- Mn5Pt7 (space group Pmmm): r²SCAN unit-cell volume (Z = 1) 178.3 Å³
- Nb<sub>2</sub>Ru<sub>9</sub>Ta (space group P-3m1): PET-OMat-S (machine-learned potential) cell volume (12 atoms) 177.9 Å³, volume per atom 14.82 Å³
- CsCl-type AuY: GGA-PBEsol volume of the conventional unit cell (2 atoms) 44.65 Å³
- LiScSe<sub>2</sub> (space group Cmmm): r2SCAN+rVV10 cell volume V 650.9 Å³, number of atoms in the cell 32, volume per atom 20.34 Å³
- As<sub>2</sub>NaRbZn<sub>2</sub> (space group P-3m1): PBEsol+D3 conventional cell volume 141.1 Å³, number of formula units Z 1
- face-centered cubic Li: GGA-PBE unit-cell volume 80.23 Å³, number of atoms in the cell 4
- CoNbSi (space group F-43m): LDA unit cell volume 170.1 Å³, number of atoms in the cell 12
- CdHgZn2Se4 (space group P3m1): Stillinger-Weber (force field) unit cell volume 201.4 Å³, number of formula units Z 1
- Co<sub>4</sub>PdSi<sub>5</sub> (space group P4/m): GGA-PBEsol conventional cell volume (Z = 1) 110.8 Å³, volume per atom 11.08 Å³
- As<sub>3</sub>B<sub>2</sub>Ga<sub>4</sub>N<sub>3</sub> (space group Cm): PET-MAD-S 1.6 (machine-learned potential) volume of the unit cell 357.5 Å³, number of atoms in the cell 24
- Mo<sub>5</sub>Pt<sub>2</sub>Ti (space group P-4m2): GGA-PBEsol volume of the conventional unit cell 122.0 Å³, number of atoms in the cell 8, volume per atom 15.25 Å³
- Al<sub>3</sub>NiY (space group Pnma): r²SCAN volume of the unit cell 347.0 Å³, number of atoms in the cell 20
- Ag<sub>2</sub>AuNi (space group R3m): MACE-MPA-0 (machine-learned potential) unit cell volume (hexagonal axes, Z = 3) 196.2 Å³, volume per atom 16.35 Å³
- FeSi<sub>2</sub>V<sub>2</sub> (space group P4/mbm): PET-OMat-S (machine-learned potential) (remark: doubtful: it relaxed to a cell whose proportions differ from the given one's by over 8%) unit cell volume (10 atoms) 126.9 Å³
- Cu<sub>6</sub>In<sub>6</sub>Zr (space group Immm): r²SCAN unit-cell volume 440.7 Å³, number of formula units Z 2, volume per atom 16.95 Å³
- Li<sub>3</sub>SbSe<sub>4</sub> (space group I-42m): TPSSh unit-cell volume (Z = 2) 403.5 Å³, volume per atom 25.22 Å³
- NiPdSi<sub>4</sub> (space group P4/mmm): LDA unit cell volume (Z = 1) 85.54 Å³
- AgAsY (space group P-6m2): GGA-PBEsol conventional cell volume (3 atoms) 62.28 Å³
- YScGa2 (space group Amm2): r²SCAN unit cell volume (Z = 2) 175.8 Å³
- β-tin Si (space group I41/amd): GGA-PBEsol unit cell volume 60.05 Å³, number of atoms in the cell 4
- RuPd2NiGe2 (space group P-4m2): r²SCAN conventional cell volume 86.39 Å³, number of formula units Z 1, volume per atom 14.40 Å³
- GeSi<sub>3</sub>Ti<sub>2</sub>W<sub>2</sub> (space group Pmm2): GGA-PBEsol conventional cell volume 116.9 Å³, number of formula units Z 1, volume per atom 14.61 Å³
- L12 Co<sub>3</sub>Ta (space group Pm-3m): BLYP cell volume V 50.03 Å³, number of atoms in the cell 4, volume per atom 12.51 Å³
- Ag<sub>5</sub>Sn<sub>2</sub>Zr (space group Pmm2): GGA-PBEsol unit-cell volume (8 atoms) 150.6 Å³